Calculated properties

When CuAu-type LiBi is calculated with r2SCAN, the partial DOS of Bi 6s states at E_F per eV and Bi atom is 0.031 and the partial DOS of Bi 6p states at E_F per eV and Bi atom is 0.55. We ran r2SCAN on Fe₃Ni₂CuSi₁₂ (iron nickel copper silicide) (P4/mmm) and found that its bulk elastic modulus is 177 GPa.